DFT results

MACE-MPA-0 (machine-learned potential) run on intermetallic PdPtSn4 in P4/mmm, No. 123 finished: lowest optical phonon at the zone centre (negative if imaginary) = 61.34 cm⁻¹